DFT results

Formula & Functional & Average linear thermal expansion coefficient at 300 K [ppm/°C] & Mean Gruneisen parameter ⟨γ⟩ (300 K) & Molar heat capacity at constant pressure and 300 K [J/(mol K)] & Entropy at 298.15 K [J/(mol K)] & measured \\
\hline
B1 PbS & PET-OMAD-S (machine-learned potential) & 22.41 & 2.289 & 50.70 & 92.44 & linear thermal expansion coefficient = 20.27 10⁻⁶/K (cubic, 300 K), Grüneisen parameter = 1.94 (galena), heat capacity = 49.6 J/(mol K) (galena, 273 K), standard entropy = 91.3 J/(mol K) (cubic, 298 K) \\